Calculations on tetragonal HfCuGeP (P4/nmm) with r2SCAN yield a formation energy of -0.66 eV/atom.

With r2SCAN+D4, we obtain for Se2Cl2 (P2/c) a formation energy of -0.26 eV/atom.

Calculations on La2Cu11Ga6 (R-3m) with PBE yield a formation energy of -0.25 eV/atom.

In experiments on LaAsO4 (P21/c), the formation enthalpy is -2.6894 eV/atom (298 K). Calculations on monazite-type LaAsO4 with r2SCAN yield a formation energy of -2.61 eV/atom.